Computed values

| Crystal | Symmetry | Theory | Density of states within about 0.2 eV of the Fermi level [states/eV per atom] |
|---|---|---|---|
| V6OsCo | Pm-3 | rev-vdW-DF2 | 0.888 |
| ReSSe | P3m1 | HSE06+D3(BJ) | 0.403 |